Calculated properties

Task: estimate the DFT (PBEsol) result for hexagonal La2O3 in P-3m1 (-0.5% uniaxial strain along [11-20]).
Answer: average Poisson strain 0.218 %